r2SCAN gives Ca3Zn3Al in C2/m a C44 of 29.0 GPa, a C55 of 21.7 GPa, a C66 of 31.6 GPa, a C15 of -1.9 GPa, a C25 of 2.8 GPa and a C35 of -0.6 GPa.
r2SCAN+rVV10 gives C9H6DyN3O7 in P-1, No. 2 a C24 of -20.9 GPa, a C25 of 1.2 GPa, a C26 of -8.3 GPa, a C34 of -13.1 GPa, a C35 of 12.8 GPa and a C36 of -0.6 GPa.
r2SCAN gives In4RhLa in Cmcm, No. 63 a C44 of 28.9 GPa, a C55 of 52.3 GPa and a C66 of 33.1 GPa.
r2SCAN+rVV10 gives CoNiTe4 in P2/m, No. 10 a C11 of 44.2 GPa, a C12 of 29.1 GPa, a C13 of 30.9 GPa, a C22 of 131 GPa, a C23 of 56.1 GPa and a C33 of 134 GPa.
r2SCAN+U and HSE06 predicts that NiTiO3 in R3c has a C11 of 335 GPa, a C12 of 148 GPa, a C13 of 134 GPa, a C33 of 296 GPa, a C44 of 77.2 GPa and a C14 of 8.9 GPa.
r2SCAN predicts that Zn6AuCu in P-1, No. 2 has a C24 of -4.6 GPa, a C25 of 3.4 GPa, a C26 of -5.0 GPa, a C34 of -3.7 GPa, a C35 of -1.6 GPa and a C36 of 5.2 GPa.
r2SCAN predicts that AlTi2 in Cmcm, No. 63 has a C44 of 57.5 GPa, a C55 of 81.1 GPa and a C66 of 72.3 GPa.
r2SCAN predicts that Al8Cr3 in C2/m, No. 12 has a C11 of 231 GPa, a C12 of 43.7 GPa, a C13 of 34.5 GPa, a C22 of 173 GPa, a C23 of 69.4 GPa and a C33 of 181 GPa.
r2SCAN predicts that AuPdHf in P4/nmm, No. 129 has a C11 of 221 GPa, a C12 of 167 GPa, a C13 of 124 GPa, a C33 of 311 GPa, a C44 of 69.4 GPa and a C66 of 117 GPa.
r2SCAN gives Ba2AgAu3Ga4 in P-4m2 a C11 of 107 GPa, a C12 of 33.0 GPa, a C13 of 60.1 GPa, a C33 of 79.2 GPa, a C44 of 23.8 GPa and a C66 of 9.2 GPa.
r2SCAN gives Zn9Pd2La3 in Immm, No. 71 a C44 of 23.6 GPa, a C55 of 35.4 GPa and a C66 of 40.1 GPa.
r2SCAN gives Sn3Ti2O10 in Cmm2, No. 35 a C11 of 448 GPa, a C12 of 14.7 GPa, a C13 of 161 GPa, a C22 of 437 GPa, a C23 of 154 GPa and a C33 of 449 GPa.
r2SCAN predicts that Sc8CTe4S3 in R-3m, No. 166 has a C11 of 163 GPa, a C12 of 38.6 GPa, a C13 of 53.5 GPa, a C33 of 165 GPa, a C44 of 61.9 GPa and a C14 of -12.8 GPa.
r2SCAN+rVV10 predicts that MnZn4Te5 in I-4, No. 82 has a C16 of 7.2 GPa.
r2SCAN gives AlCuSiSe4 in I-4, No. 82 a C16 of -0.1 GPa.
r2SCAN+rVV10 predicts that BiY4PTe2 in P2/m, No. 10 has a C11 of 119 GPa, a C12 of 34.2 GPa, a C13 of 50.1 GPa, a C22 of 124 GPa, a C23 of 50.4 GPa and a C33 of 111 GPa.